Computed values

compound, symmetry, system, method, remark, net moment [μB per atom]
NpCuBr6, No. 5, -, r2SCAN+U+rVV10, -, 0.2
Al2Mg2BaN4, No. 8, -, r2SCANh, -, 0.0
Ga5Mn2Nb, No. 139, -, r²SCAN, -, 0.7
TiFeBiSrO6, No. 7, -, r2SCAN+U, -, 0.0
CrSr2O2Cl2, No. 139, -, r2SCAN-L, not the ground state, 0.6
MoTaN, No. 129, -, DFT-LDA, -, 0.0
SnTi3Y4O14, No. 166, -, r²SCAN, -, 0.0
Gd3Al4SiO11N, F222, -, r²SCAN, the magnetic order is undecided, 0.0
Ra6Pt2TlBi, Pmc21, -, r2SCAN+rVV10, -, 0.0
TcHICl6, P1, -, r2SCAN+rVV10, -, 0.0
Zr3Ti2Mn3, P6/mmm, -, r²SCAN, -, 0.1
Sc3Hf4Ir4Pt3Sb7, R3m, -, r²SCAN, -, 0.0
Fe7Ge, No. 225, lattice fixed to that of Ni7Ge, r²SCAN, -, 2.2
VCrNi12In2, I4/mmm, -, r²SCAN, -, 0.1
Ru2FeMn, No. 44, -, r²SCAN, -, 0.0
Al4In2YGd, No. 123, 1/1 SL, PBEsol+SOC, -, 0.9